First-principles data

Calculations on YN (P63/mmc) (+4.5% shear strain between [1-100] and [11-20]) with DFT-PBEsol yield an E_strain of 1.945 meV per atom and a τ of 0.828 GPa.

With DFT-HSE06, we obtain for tetragonal ZrTi₂Ru (P4mm) a Debye temperature (elastic) of 417.5 K.

With DFT-r2SCAN, we obtain for cubic Y₂PtAu (Fm3̄m) an yttrium 4d density of states at the Fermi energy per eV per yttrium atom of 0.64, a platinum 5d density of states at the Fermi energy per eV per platinum atom of 0.25 and a gold 5d density of states at the Fermi energy per eV per gold atom of 0.098.

With DFT-r2SCAN, we obtain for orthorhombic Cu₆AgAu₅ (Cmmm) an imaginary part of the interband dielectric function at 3 eV of 6.7 and an imaginary part of the interband dielectric function at 5 eV of 4.7.

With DFT-r2SCAN, we obtain for CaRh2Al9 (I41/amd) a ρλ along the worst axis of 37.5 ×10⁻¹⁶ Ω m².

Calculations on β-Ca₃N₂ with DFT-HSE06 yield a calculated min. direct gap of 1.83 eV. In experiments on Ca3N2 (α, anti-bixbyite, Ia-3), the band gap is 1.55 eV.

Calculations on 1L-HfSe₂/1L-WS₂ with r2SCAN+rVV10 with HSE06 band edges (remark: this method failed a lab check: barrier for holes) yield a valence band discontinuity ΔE_v (positive if higher in the bottom layer) of 0.0179 eV.

Calculations on trigonal SrVSbO₆ (P3̄1c) with DFT-r2SCAN yield a magnitude of the V quadrupole coupling constant of 0.128 MHz, a highest nuclear quadrupole resonance frequency of vanadium of 0.028 MHz, an EFG V_zz (Sb) of 1.75 ×10²¹ V/m², an EFG asymmetry (Sb) of 0.00, a magnitude of the Sb quadrupole coupling constant of 23.0 MHz and a highest nuclear quadrupole resonance frequency of antimony of 6.91 MHz.

Calculations on BaF₂(111) [Fm3̄m]/Al₄C₃(0001) [R3̄m] with r2SCAN+rVV10 yield a work of separation per unit area of 0.604 J m⁻², a minimum interfacial distance of 1.91 Å and an interfacial dipole of -1.38 eV.

Calculations on In2AlGaSe4 (I-42m) with DFT-PBEsol yield a density of states within about 0.4 eV of the Fermi energy of 0.124 states/eV per atom, a G_VRH of 23.18 GPa, an isotropic Young's modulus in the Voigt–Reuss–Hill (VRH) scheme of 56.76 GPa, a highest Γ-point phonon frequency of the simulation cell of 382.0 cm⁻¹, a mixing enthalpy with respect to I4/mcm InGaSe₂ and I4/mcm InAlSe₂ of 0.830 meV per atom and a Poisson's ratio (Voigt–Reuss–Hill average) of 0.224.

Calculations on UBi (R-3m) with r2SCAN+rVV10 yield a uranium 6d density of states at the Fermi energy per eV per uranium atom of 0.22, a uranium 5f density of states at the Fermi energy per eV per uranium atom of 0.13, a bismuth 6s density of states at the Fermi energy per eV per bismuth atom of 0.00 and a bismuth 6p density of states at the Fermi energy per eV per bismuth atom of 0.032.

Calculations on tetragonal Ti₂Mo₅ (I4/mmm) with HSE12s yield a calculated band gap E_g of 0.0 eV.

Calculations on monoclinic K₂PbCeS₄ (P2/m) with r2SCAN+rVV10 shifted to the HSE06 gap yield a calculated onset energy in excess of the band gap E_g of 0.38 eV and an ideal solar cell efficiency for a 0.5 μm thick absorber with direct absorption only of 20.8 %.

Calculations on rhombohedral Al₆O (R3̄m) with GAM (remark: doubtful: it includes the strain energy of another functional's geometry) yield an enthalpy of formation of 0.2 eV atom⁻¹.

With DFT-r2SCAN, we obtain for La6Cu2Au (Immm) a closest Cu–Cu contact distance of 2.49 Å, a La–Cu nearest-neighbor distance of 2.91 Å and a La–Au nearest-neighbor distance of 3.20 Å.

With PET-MAD-S 1.6 (machine-learned potential), we obtain for tetragonal Sr₂NaLaIr (P4/mmm) a min. optical phonon freq. at Γ (imag. as negative) of 46.92 cm⁻¹.